{"formula": "YInS2", "sg": "R-3m", "xc": "r²SCAN+rVV10", "crystal density [g/cc]": 4.39, "signed distance to the hull of all other phases (positive above) [meV/atom]": 65, "E_coh [eV atom⁻¹]": 4.91}
{"formula": "gamma-lithium beryllium silicate", "xc": "DFT (r2SCAN)", "n (E ∥ a)": 1.624, "refractive index for light polarized along the b axis": 1.632, "refractive index nc (E ∥ c)": 1.611, "measured": "Li2BeSiO4 (Pc): refractive index 1.628 (at 589 nm, middle principal value); Li2BeSiO4 (liberite, Pc): refractive index 1.638 (at 589 nm, greatest principal value)"}
{"formula": "Cu(111) coating on La2O3(0001)", "xc": "r²SCAN+rVV10 with HSE06 band edges", "n-type Schottky barrier [eV]": 2.48}
{"formula": "BaSi6ON8", "sg": "Imm2", "xc": "DFT (r2SCAN)", "NLO coefficient d_powder [pm/V]": 0.82, "largest nonlinear optical coefficient d with fundamental and second harmonic polarised in the same direction [pm/V]": 1.43, "Miller δ [pm/V]": 0.031}
{"formula": "monoclinic ZnCoSi2O6", "sg": "C2/c, No. 15", "case": "600 K", "xc": "r²SCAN+U", "lattice contribution to the thermal conductivity along a within one grain of size 100 nm [W/(m·K)]": 2.1, "intragranular κ_lat along the b axis (grain size 100 nm) [W/(m·K)]": 1.9, "κL ∥ c (within one 100 nm grain) [W/(m·K)]": 4.1}
{"formula": "monoclinic Zr6C3O2", "sg": "C2/m, No. 12", "xc": "DFT (r2SCAN)", "zirconium 4d occupation number per atom": 2.8, "Zr 4d-band center vs. EF (occupied states) [eV]": -3.37, "carbon 2p occupation number per atom": 3.3, "C 2p-band center vs. EF (occupied states) [eV]": -3.72, "oxygen 2p occupation number per atom": 4.9, "O 2p-band center vs. EF (occupied states) [eV]": -6.89}
{"formula": "monoclinic PbSnTeSe", "sg": "P2_1/m, No. 11", "case": "strained +1.2% in shear between [100] and [010]", "xc": "HISS+SOC", "computed min. direct gap [eV]": 0.628, "elastic strain energy [meV/atom]": 0.351, "shear component of the stress tensor [GPa]": 0.302}
{"formula": "CuPd(110) on Pd2Si(10−11) (Fe2P structure)", "xc": "r²SCAN+rVV10", "interfacial work of separation [J/m2]": 2.94, "Wad (capped at 2γ_metal) [J/m2]": 2.94, "Young contact angle θY [degrees]": 59, "metal–substrate distance [Å]": 1.75}
{"formula": "monoclinic Rb4P2S6·6H2O(010) surface", "sg": "P2_1/c, No. 14", "case": "outermost layer RbO, subsurface SH2", "xc": "DFT (r2SCAN)", "outward displacement of the outermost O atoms relative to the slab centre [Å]": 0.34, "outward displacement of the outermost Rb atoms relative to the slab centre [Å]": -0.42}
{"formula": "tetragonal Mg2Ru5GeB2", "sg": "P4/mbm, No. 127", "xc": "DFT (r2SCAN)", "magnetic moment [μ_B/atom]": 0.00}
{"formula": "Ca5LaMg6", "sg": "Immm", "xc": "DFT (r2SCAN)", "interband part of Im ε(ω) at a photon energy of 3 eV": 6.9, "interband part of Im ε(ω) at a photon energy of 5 eV": 2.3}
{"formula": "tetragonal CsPb2F5", "sg": "I4/mmm, No. 139", "case": "neutral fluorine vacancy (2-fold site), 32-site supercell, all Δμ = 0 relative to the elemental phases", "xc": "r²SCAN+rVV10", "ΔEf [eV]": 5.37}
{"formula": "tetragonal LaNiAgSi2", "sg": "P4/nmm, No. 129", "xc": "DFT (r2SCAN)", "N(E) within ~0.2 eV of EF [states/eV per atom]": 0.331}
{"formula": "monoclinic La3Cu2In3", "sg": "C2/m, No. 12", "xc": "DFT (r2SCAN)", "partial DOS of La 5d states at EF per eV and La atom": 1.22, "partial DOS of La 4f states at EF per eV and La atom": 0.11, "partial DOS of Cu 3d states at EF per eV and Cu atom": 0.15, "partial DOS of In 5s states at EF per eV and In atom": 0.045, "partial DOS of In 5p states at EF per eV and In atom": 0.59}
{"formula": "monoclinic Cu2CdGeTe2Se2", "sg": "C2, No. 5", "xc": "r²SCAN+rVV10", "B0 [GPa]": 60}
{"formula": "tetragonal Y2PtGe2", "sg": "P4/mbm, No. 127", "xc": "DFT (r2SCAN)", "computed SOC-corrected band gap [eV]": 0.00}
{"formula": "MgTe", "sg": "P42/mnm", "case": "(111) surface", "xc": "r²SCAN+rVV10", "γ_surf [J/m2]": 0.43}
{"formula": "zinc-blende CdTe", "sg": "F-43m", "case": "As on Te's site", "xc": "DD-RSH-CAM", "remark": "further charges may be stable", "0–0 transition energy for electron capture starting from charge state 0 [eV]": 1.51, "Franck–Condon shift for electron capture at charge 0 [eV]": 0.25, "mean phonon energy of the q → q − 1 electron-capture transition with q = 0 [meV]": 18, "lower-bound estimate of the Huang–Rhys parameter S for electron trapping in charge state 0": 14.1, "classical activation energy for non-radiative electron capture by a centre of charge 0 [eV]": 1.58, "vertical emission energy for radiative electron capture by the 0 state [eV]": 1.26}
{"formula": "trigonal Y2HfN3", "sg": "P-3m1, No. 164", "xc": "PET-OMAD-S (machine-learned potential)", "minimum optical phonon frequency ω_min at the Γ point (imaginary modes negative) [1/cm]": 109.7}
{"formula": "tetragonal K2CdSiTe4", "sg": "I-42m, No. 121", "xc": "r²SCAN+D3(BJ)-ATM+SOC", "remark": "doubtful: it includes the strain energy of another functional's geometry", "formation energy from the elements [eV atom⁻¹]": -0.75}
{"formula": "tetragonal SrAgTeF", "sg": "P4/nmm, No. 129", "xc": "DFT (r2SCAN)", "computed band gap [eV]": 1.86}
{"formula": "triclinic La2W2O9", "sg": "P-1, No. 2", "case": "CB electrons", "xc": "HSE06 + SOC", "thermoelectric power at 900 K and a carrier density of 1e+18 cm⁻³ [μV/K]": -734, "thermoelectric power at 900 K and a carrier density of 1e+19 cm⁻³ [μV/K]": -536, "thermoelectric power at 900 K and a carrier density of 1e+20 cm⁻³ [μV/K]": -337, "thermoelectric power at 900 K and a carrier density of 1e+21 cm⁻³ [μV/K]": -130}
{"formula": "monoclinic ScPdZn11", "sg": "C2/m, No. 12", "xc": "DFT (r2SCAN)", "electric field gradient Vzz at Sc [×10²¹ V/m²]": -0.71, "asymmetry parameter of the electric field gradient at Sc": 0.07, "Sc quadrupolar coupling constant CQ (absolute value) [MHz]": 3.76, "frequency of the uppermost Sc NQR line [MHz]": 0.805, "electric field gradient Vzz at Pd [×10²¹ V/m²]": -1.06, "asymmetry parameter of the electric field gradient at Pd": 0.03}
{"formula": "tetragonal NbRu2Pt", "sg": "P4/mmm, No. 123", "xc": "DFT (r2SCAN)", "B0 [GPa]": 291}